Calculated properties

1. Pt6PdNb2 (space group C2/m): r2SCAN total DOS at the Fermi energy calculated with SOC 0.53 per eV per atom
2. CuPd6Co (space group P4/mmm): r2SCAN ρλ figure of merit along the worst transport axis 9.04 ×10⁻¹⁶ Ω m², current spin polarisation P 29 %
3. LiBC2O4F2 (space group Cmcm): r2SCAN shear modulus 10.9 GPa, E-modulus 27.3 GPa, negative ratio of transverse to axial strain 0.25, D_calc 2.11 g/cm³, modulus of hydrostatic compression 17.9 GPa, universal anisotropy factor AU 4.2
4. chalcopyrite ZnGeSb2 (space group I-42d), +3% (001) biaxial strain: HSE06 mean atomic volume 29.5 Å^3/atom
5. RuSrO4 (space group I4_1/a): r2SCAN rms thermal displacement of Sr atoms parallel to c at 298 K 0.092 Å, rms thermal displacement of Sr atoms normal to the c axis at 298 K 0.100 Å, rms thermal displacement of Ru atoms parallel to c at 298 K 0.111 Å, rms thermal displacement of Ru atoms normal to the c axis at 298 K 0.089 Å, rms thermal displacement of O atoms parallel to c at 298 K 0.119 Å, rms thermal displacement of O atoms normal to the c axis at 298 K 0.124 Å
6. β-gallium sesquioxide, interstitial arsenic (As_i) diffusion, +3 charge state: HSE06 (remark: this method missed its lab check) migration barrier along [0 1 0] 0.82 eV
7. Ga2CuNb (space group P4/mmm): r2SCAN electric field gradient (EFG) Vzz at niobium nuclei 2.04 ×10²¹ V/m², EFG asymmetry parameter η at the Nb site 0.00, size of the Nb NMR quadrupolar coupling CQ 15.7 MHz, highest Nb NQR frequency 2.62 MHz, electric field gradient (EFG) Vzz at copper nuclei 4.07 ×10²¹ V/m², EFG asymmetry parameter η at the Cu site 0.00
8. Cu2SrSb2 (space group P4/nmm), inner-shell 2p electrons of Cu atoms, reference: copper, in space group 225: r2SCAN core-electron binding energy (CEBE) measured from the Fermi level 933.07 eV, XPS chemical shift 0.37 eV, ΔBE (initial-state contribution) 0.05 eV, screening correction to the initial-state core-level shift 0.32 eV
9. CrCu4Li3O8 (space group C2/m): r2SCAN+U ρλ figure of merit along the worst transport axis 105 ×10⁻¹⁶ Ω m², current spin polarisation P 100 %
10. Ta2Rh9Zn (space group P4/mmm): r2SCAN absorption cross section per particle volume (C_abs/V) for a small sphere immersed in water, 400 to 700 nm 8.8 μm²/μm³, absorption cross section per particle volume (C_abs/V) for a small sphere immersed in water, 700 to 1350 nm 3.2 μm²/μm³
11. Li2NiBr4 (space group Cmmm): r2SCAN+U shifted to the HSE06 gap n(0) 1.90, electronic dielectric constant 3.60, real part of the complex refractive index at 589 nm 1.95, double refraction at long wavelengths 0.036, birefringence value (Δn) at λ = 589 nm 0.043, Abbe number 25
12. CaO4Cl2, nanosheet: HSE06 electron affinity χ 1.08 eV